First-principles data

- Ba3(PO4)2 in R-3m: r²SCAN net magnetization 0.00 Bohr magnetons per atom
- Ba2In2Sn5 in P4/mmm: r²SCAN average atomic basin volume of barium from Bader analysis 28.3 Å³, average atomic basin volume of indium from Bader analysis 29.2 Å³, average atomic basin volume of tin from Bader analysis 33.0 Å³
- benitoite-type SnBaSi3O9, missing O atom (v_O), on the crystallographic 6k site with (x, y, z) = (0.42, 0.28, 0.25): r²SCAN with HSE06 band edges (remark: further charges may be stable) zero-phonon line for electron capture in charge state +2 3.03 eV, reorganization energy for electron capture by the q = +2 defect 2.02 eV, avg. phonon energy (e⁻ capture at q = +2) 37 meV, lower bound on the electron–phonon coupling strength (Huang–Rhys S) for electron capture at defect charge +2 54.2, classical electron capture barrier ΔE_b (initial charge +2) 0.13 eV, vertical emission energy for radiative electron capture by the +2 state 1.01 eV
- Nb3CSe3 in P21/m: r²SCAN closest Nb–C contact distance 2.18 angstrom, closest Nb–Se contact distance 2.56 angstrom
- Hf3CoSi3 in C2/m, Sb substituting for Si (next to 3 Co, 5 Hf and 1 Si), 5.56% Sb: GGA-PBEsol (remark: doubtful: the average over energy may be far from the value at the Fermi level itself, and can even change the other way) near-Fermi-level density of states (DOS, window half-width ≈ 0.4 eV) 0.525 states/eV per atom
- CrNi2Se6 in C2/m, No. 12: r²SCAN+rVV10 density of states at the Fermi level 0.31 per eV per atom
- L21 AlCrFe2(331) surface: r²SCAN γ_surf 2.44 J m-2
- AlGaZnGeN4 in I-4, No. 82, temperature: 600, bands: hse06, carriers: holes, doping: 21: AMSET (r²SCAN's bands fitted to HSE06's, with spin-orbit coupling) hole mobility at 600 K (AMSET) 10 cm²/(V s), AMSET-calculated p-type mobility at 600 K along the axis with the second-highest mobility 10 cm²/(V s), POP share of the total hole scattering rate at 600 K (pure crystal) 88 %, intrinsic hole–polar-phonon scattering rate at 600 K 120.8 per ps, AMSET hole mobility at p = 10²¹ cm⁻³ and 600 K 13 cm²/(V s), AMSET-calculated electrical conductivity at 10²¹ cm⁻³ hole doping and 600 K 2128 S/cm